First-principles data

## orthorhombic Nb<sub>2</sub>CuSi<sub>2</sub>(011) surface (Immm)
r²SCAN results
surface energy: 1.98 J/m²

## trigonal ZrTiTe<sub>3</sub>(11-20) surface (P-31c)
r2SCAN+rVV10 results
surface energy: 0.77 J/m²